Within DFT-r2SCAN, ZnBeSe₂ (P4̄m2) is found to have a mean Bader charge (Zn) of 0.82 e, a mean Bader charge (Be) of 1.64 e and a mean Bader charge (Se) of -1.23 e.